Simulation summary

rhombohedral CaCP₂ (space group No. 166) | LDA | unit cell volume (hexagonal axes) 304.2 Å³ | number of formula units Z 3 | volume per atom 25.35 Å³
ZnZrNb2O8 (space group C2/c) | r2SCAN | cell volume (Z = 4) 538.6 Å³
orthorhombic C₂N₂S₃ (space group No. 62) | SevenNet-l3i5+D3(BJ) (machine-learned potential) (remark: doubtful: it relaxed to a cell whose proportions differ from the given one's by over 8%) | unit cell volume (Z = 4) 507.8 Å³
tetragonal LaZnSi (space group No. 109) | LDA | conventional cell volume 255.4 Å³ | number of atoms in the cell 12
Ag3Hg (space group Pm-3m) | PET-OMAD-S (machine-learned potential) | unit cell volume (4 atoms) 70.01 Å³
tetragonal LaCuRhGe₂ (space group No. 119) | PET-OMAD-S (machine-learned potential) | unit cell volume (10 atoms) 179.9 Å³
cubic Ta₃Os (space group No. 225) | PBE | volume of the conventional unit cell (Z = 4) 271.0 Å³
tetragonal FrTl₂NbS₄ (space group No. 121) | PET-MAD-S 1.6+D3(BJ) (machine-learned potential) | cell volume (16 atoms) 502.7 Å³
monoclinic NaCr₂MoF₈ (space group No. 12) | r²SCAN+U | cell volume V 324.5 Å³ | number of formula units Z 2 | volume per atom 13.52 Å³
hexagonal YPtNiIn (space group No. 186) | PBEsol | unit cell volume (Z = 2) 147.6 Å³
CdI2-type MgI₂ | r²SCAN+rVV10 | cell volume V (Z = 1) 102.8 Å³
orthorhombic Ti₃Cu₂Ag (space group No. 59) | MACE-MPA-0 (machine-learned potential) | cell volume V 184.3 Å³ | number of atoms in the cell 12
trigonal In₂ZrF₆ (space group No. 164) | r2SCAN | unit cell volume (9 atoms) 191.2 Å³
tetragonal Ba₄CuScHf₂O₉Se (space group No. 129) | r2SCAN | cell volume V (Z = 2) 578.9 Å³
cubic NiGe₂ (space group No. 225) | PET-OMat-S (machine-learned potential) | volume of the conventional unit cell 187.8 Å³ | number of formula units Z 4
hexagonal ThTlInF₆ (space group No. 174) | PET-OMat-S (machine-learned potential) | volume of the conventional unit cell 162.4 Å³ | number of formula units Z 1
WC-type MoP | OFR2 | conventional cell volume 28.66 Å³ | number of atoms in the cell 2
Ru3Rh5 (space group Cmmm) | PBE | unit cell volume (16 atoms) 222.9 Å³
Zr8NiPtGa2 (space group P422) | PBEsol | cell volume V (Z = 1) 231.2 Å³
monoclinic K₂Be(SO₄)₂·2H₂O (space group No. 14) | r2SCAN | unit cell volume 929.5 Å³ | number of atoms in the cell 76 | volume per atom 12.23 Å³
cubic Pt₃Tl (space group No. 221) | PBEsol | volume of the unit cell (Z = 1) 65.78 Å³
tetragonal Nb₃W₅ (space group No. 123) | PBEsol | volume of the unit cell (8 atoms) 130.3 Å³ | volume per atom 16.29 Å³
hexagonal CsXeF₃ (space group No. 194) | r²SCANh | unit cell volume (10 atoms) 288.6 Å³
Zn2SnSe4 (space group I-42m) | PBEsol | cell volume V (14 atoms) 348.6 Å³